{"formula": "Y2FePt3Si4", "sg": "P-4m2", "xc": "r²SCAN", "absolute local spin moment on Fe including SOC [Bohr magnetons]": 2.21}
{"formula": "Fe1 La1 Sn1", "sg": "P4/nmm, #129", "xc": "r²SCAN", "absolute local spin moment on Fe including SOC [Bohr magnetons]": 2.83}
{"formula": "Cl6 Ru1 Tl2", "sg": "I4/mmm, #139", "xc": "r2SCAN+rVV10", "absolute local spin moment on Ru including SOC [Bohr magnetons]": 1.27}
{"formula": "Li2 Pu1 Sc1 Te4", "sg": "P2/m, #10", "xc": "r2SCAN+rVV10", "absolute local spin moment on Pu including SOC [Bohr magnetons]": 4.75}